Computed values

r2SCAN shifted to the HSE06 gap gives NaLuRuH6 [F-43m] a direct optical absorption onset E_onset at 10 μm⁻¹ of 4.89 eV, a direct contribution to the absorption coefficient at 589 nm of 0.00 per μm and an ideal solar conversion efficiency of a 0.5 micron thick PV cell without phonon-assisted absorption of 0.0 %.
r2SCAN+rVV10 gives Cs2AgPdBr5 [P4/mmm] a main component Vzz of the EFG tensor at Cs of 3.32 ×10²¹ V/m², a ηQ(Cs) of 0.34, a modulus of the cesium nuclear quadrupole coupling e²Qq/h of 0.275 MHz, a highest NQR transition frequency for Cs of 0.058 MHz, a main component Vzz of the EFG tensor at Ag of -8.56 ×10²¹ V/m² and a ηQ(Ag) of 0.00.
PET-OMat-S (machine-learned potential) gives a neutral Mg-on-Y antisite in MgY₃N [Pm3̄m] (40-atom cell, from the pure elements) a ΔEf of 0.9 eV.
r2SCAN+rVV10 gives amorphous In-Al-Sn-O (cation ratio In:Al:Sn = 80:11:9) (remark: a learned potential made the glass) a volumetric mass density of 6.52 g/cm^3.
DFT-r2SCAN predicts that Zr₂Si₂SeS [P4mm] has a volume per atom of 18 Å3/atom.
DFT-HSE06 gives an Ac-on-Rb antisite in Rb₃Ac₂BiS₆ [C2/m] (site 4g at 0 0.33 0) (remark: further charges may be stable) a transition level (0/+2) above Ev of 2.72 eV and a transition level (0/+2) below Ec of 1.04 eV.
r2SCAN+rVV10 predicts that Ag₃Bi₂GeTe₆ [C2/m] has a modulus of the germanium nuclear quadrupole coupling e²Qq/h of 3.72 MHz and a highest NQR transition frequency for Ge of 0.620 MHz.
DFT-r2SCAN predicts that La₆IrPd₅ [Immm] has a volume-normalised absorption cross-section of a small spherical particle in water over 400–700 nm of 17 μm²/μm³ and a volume-normalised absorption cross-section of a small spherical particle in water over 700–1350 nm of 8.3 μm²/μm³.